DFT results

Task: estimate the r2SCAN+U result for NpKGeBr6 in P-31c.
Answer: electric field gradient V_zz at K -0.149 ×10²¹ V/m², EFG asymmetry parameter η at the K site 0.00, size of the K NMR quadrupolar coupling C_Q 0.217 MHz, highest zero-field quadrupole resonance frequency of the K nuclei 0.109 MHz, electric field gradient V_zz at Ge -0.56 ×10²¹ V/m² and EFG asymmetry parameter η at the Ge site 0.00

Q: What does LDA (VWN) give for TiIr2Al in Fm-3m?
A: The computed energy gap is 0.00 eV.